## In2Mo5O10 [P-1], (001) surface
r²SCAN results
r2SCAN E_ads(H2, molecular): -0.08 eV

## BaPtGe [P213], (110) surface
r²SCAN results
r2SCAN E_ads(H2, molecular): -0.08 eV